First-principles data

Crystal; Space group; Method; Result
BaCuSi; C2/m; DFT (r2SCAN); unit cell volume (Z = 4) 310.4 Å³
Mo7Au; P4/mmm; DFT (PBEsol); "unit cell volume 124.5 Å³; number of atoms in the cell 8; volume per atom 15.57 Å³"